Computed values

| Crystal | Symmetry | Method | CIE 1976 lightness | a* | CIE b* | C*ab |
|---|---|---|---|---|---|---|
| Al3Ag2Y3 | Cmcm | DFT (r2SCAN) | 77 | -1 | 13 | 13 |
| RhMnZrHf | F-43m | DFT (r2SCAN) | 78 | 2 | -1 | 2 |
| CaPt2GaGe | P4/nmm | DFT (r2SCAN) | 86 | -1 | 12 | 12 |
| BaNi5P3 | Cmcm | DFT (r2SCAN) | 78 | -2 | 13 | 13 |